First-principles data

CuMn₂Ti₃(PO₄)₆ [P1, triclinic] was studied in r²SCAN+U, where its effective density of valence states at 300 K equals 9.3e+20 per cm³, its distance to the next valence band of its spin equals 0.83 eV and its distance to the valence top of the other spin equals 0.65 eV.
Within r²SCAN+U, Li₄ScCrO₆ [C2, monoclinic] is found to have an effective density of valence states at 300 K of 8.3e+20 per cm³, a distance to the next valence band of its spin of 0.42 eV and a distance to the valence top of the other spin of 0.46 eV.
AlCr₅S₈ [F-43m, cubic] was studied in DFT-r2SCAN, where its effective density of valence states at 300 K equals 1.6e+21 per cm³, its distance to the next valence band of its spin equals 0.00 eV and its distance to the valence top of the other spin equals 1.48 eV.
Within r²SCAN+U, CaLaFeWO₆ [P1, triclinic] is found to have an effective density of valence states at 300 K of 2e+20 per cm³, a distance to the next valence band of its spin of 0.58 eV and a distance to the valence top of the other spin of 0.06 eV.
Within r²SCAN+U+rVV10, CoSb2F12 [P-1] is found to have an effective density of valence states at 300 K of 2.8e+21 per cm³ and a distance to the next valence band of its spin of 0.01 eV.
Zn₂RhF₈ [C2/m, monoclinic] was studied in DFT-r2SCAN, where its effective density of valence states at 300 K equals 3e+20 per cm³, its distance to the next valence band of its spin equals 0.04 eV and its distance to the valence top of the other spin equals 0.27 eV.
Within r²SCAN+U, CaMg30NiO32 [P4/mmm] is found to have an effective density of valence states at 300 K of 1.5e+20 per cm³, a distance to the next valence band of its spin of 0.43 eV and a distance to the valence top of the other spin of 0.83 eV.
CaMn₆SiO₁₂ [I4₁/acd, tetragonal] was studied in r²SCAN+U, where its effective density of valence states at 300 K equals 8.5e+19 per cm³, its distance to the next valence band of its spin equals 0.00 eV and its distance to the valence top of the other spin equals 1.22 eV.
Within r²SCAN+U, SrCr₃O(PO₄)₃ [P2₁/m, monoclinic] is found to have an effective density of valence states at 300 K of 5.1e+20 per cm³, a distance to the next valence band of its spin of 0.81 eV and a distance to the valence top of the other spin of 0.54 eV.
Within r²SCAN+U, CoMnFeO₄ [P4₁22, tetragonal] is found to have an effective density of valence states at 300 K of 3.4e+19 per cm³, a distance to the next valence band of its spin of 0.44 eV and a distance to the valence top of the other spin of 1.44 eV.
Within r²SCAN+U+rVV10, C₄H₂₀Cl₄CoN₂O₄ [P-1, triclinic] is found to have an effective density of valence states at 300 K of 5.3e+20 per cm³, a distance to the next valence band of its spin of 0.00 eV and a distance to the valence top of the other spin of 0.02 eV.
Rb₄MgPu₃O₁₂ [Im-3m, cubic] was studied in DFT-r2SCAN, where its effective density of valence states at 300 K equals 3.2e+19 per cm³, its distance to the next valence band of its spin equals 0.28 eV and its distance to the valence top of the other spin equals 1.38 eV.
Tl₂BiU₃O₁₂ [R-3m, rhombohedral] was studied in DFT-r2SCAN, where its effective density of valence states at 300 K equals 7e+20 per cm³, its distance to the next valence band of its spin equals 0.96 eV and its distance to the valence top of the other spin equals 0.94 eV.
Within r²SCAN+U+rVV10, RbTiI3 [P1] is found to have an effective density of valence states at 300 K of 4.5e+20 per cm³, a distance to the next valence band of its spin of 0.00 eV and a distance to the valence top of the other spin of 0.00 eV.
K2AgPuCl8 [P2/m] was studied in r²SCAN+rVV10, where its effective density of valence states at 300 K equals 2.7e+20 per cm³, its distance to the next valence band of its spin equals 0.19 eV and its distance to the valence top of the other spin equals 0.16 eV.
Within DFT-r2SCAN, LaAgCu₂F₈ [I-4, tetragonal] is found to have an effective density of valence states at 300 K of 1.3e+21 per cm³, a distance to the next valence band of its spin of 0.23 eV and a distance to the valence top of the other spin of 0.00 eV.
TlBiMn2O6 [R3] was studied in r²SCAN+U, where its effective density of valence states at 300 K equals 5.6e+19 per cm³, its distance to the next valence band of its spin equals 0.12 eV and its distance to the valence top of the other spin equals 1.15 eV.
Within r²SCAN+U+rVV10, CoTcO₄Cl [P-1, triclinic] is found to have an effective density of valence states at 300 K of 3.3e+20 per cm³, a distance to the next valence band of its spin of 0.47 eV and a distance to the valence top of the other spin of 0.24 eV.
Cs3AcNp2Te6 [C2/m] was studied in r²SCAN+rVV10, where its effective density of valence states at 300 K equals 1.5e+19 per cm³, its distance to the next valence band of its spin equals 0.08 eV and its distance to the valence top of the other spin equals 0.92 eV.
K₂Sc₂PuS₆ [C2/m, monoclinic] was studied in r²SCAN+rVV10, where its effective density of valence states at 300 K equals 3.5e+19 per cm³, its distance to the next valence band of its spin equals 0.42 eV and its distance to the valence top of the other spin equals 0.60 eV.
Cs₂AlPu₃O₁₂ [R-3m, rhombohedral] was studied in DFT-r2SCAN, where its effective density of valence states at 300 K equals 1.7e+21 per cm³, its distance to the next valence band of its spin equals 0.00 eV and its distance to the valence top of the other spin equals 0.61 eV.
Mn3O4F2 [C2/m] was studied in r²SCAN+U, where its effective density of valence states at 300 K equals 2.9e+20 per cm³, its distance to the next valence band of its spin equals 0.01 eV and its distance to the valence top of the other spin equals 0.04 eV.
C₈H₁₈Cl₃FeN₂O₆ [C2, monoclinic] was studied in r²SCAN+U+rVV10, where its effective density of valence states at 300 K equals 6.4e+20 per cm³, its distance to the next valence band of its spin equals 0.12 eV and its distance to the valence top of the other spin equals 0.17 eV.
SrLa₂Br₈ [C2/m, monoclinic] was studied in r²SCAN+rVV10, where its effective density of valence states at 300 K equals 6e+19 per cm³ and its distance to the next valence band equals 0.12 eV.